r2SCAN run on ordered Ga₀.₂₅Al₀.₇₅N [Pm] finished: theoretical band gap of the nonpolar reference structure = 3.25 eV
r2SCAN run on LaTiO₂N (LTON) [P2₁] finished: theoretical band gap of the nonpolar reference structure = 1.04 eV
r2SCAN run on KNa₂CuO₂ [I4mm] finished: theoretical band gap of the nonpolar reference structure = 2.08 eV
r2SCAN run on RbIO2F2 [Pca21] finished: theoretical band gap of the nonpolar reference structure = 2.49 eV
r2SCAN run on Na₂GeO₃ (sodium metagermanate) [Cmc2₁] finished: theoretical band gap of the nonpolar reference structure = 3.63 eV
r2SCAN+rVV10 run on Sr5As2OSe [Cmc21] finished: theoretical band gap of the nonpolar reference structure = 1.32 eV